First-principles data

crystal & space group & functional & result \\
\hline
Te4V3 & C2/m & PBEsol & unit cell volume 294.6 Å³; number of formula units Z 2 \\
Nb4Ni4Si7 & I4/mmm & r²SCAN & unit cell volume (60 atoms) 784.2 Å³ \\
BPd2Pt & C2/c & r²SCAN & unit cell volume (16 atoms) 213.4 Å³ \\
Sc5AgSeS7 & R3m & PBEsol & unit cell volume (hexagonal axes) 913.9 Å³; number of atoms in the cell 42 \\
CuIr6Ti5 & Immm & PBEsol & unit cell volume 343.5 Å³; number of formula units Z 2 \\
Ba2AgZn4Ge3 & P-4m2 & r²SCAN & unit cell volume 218.0 Å³; number of formula units Z 1 \\
CsAu2RhCl6 & R-3 & MACE-MPA-0 (machine-learned potential) & unit cell volume (hexagonal axes, Z = 3) 959.7 Å³ \\
α-LaS2 & P21/c & PBEsol+D3(BJ) & unit cell volume 256.8 Å³; number of formula units Z 4 \\